DFT results

Compound, Symmetry, Method, Result
InLaOSe2, Aem2, r2SCAN, cell volume 463.7 Å³; number of formula units Z 4
hexagonal gallium nitride, -, AM05, conventional cell volume 46.02 Å³; number of formula units Z 2
face-centered cubic thorium, -, PET-MAD-S 1.6 (machine-learned potential), unit-cell volume 122.8 Å³; number of atoms in the cell 4; volume per atom 30.70 Å³
WNbC2, P-6m2, PBE, unit cell volume (Z = 1) 50.46 Å³; volume per atom 12.62 Å³
GaSrBa2, P4/mmm, r2SCAN, unit cell volume 188.7 Å³; number of atoms in the cell 4; volume per atom 47.18 Å³
Ga2Rh2Ca, P4/mbm, r2SCAN, volume of the unit cell (Z = 2) 160.6 Å³; volume per atom 16.06 Å³
Ga3Ti7Hf3Sb3, P-62m, r2SCAN, unit cell volume (Z = 1) 293.8 Å³
rock-salt gallium arsenide, Fm-3m, GFN1-xTB (tight binding), conventional cell volume (8 atoms) 157.2 Å³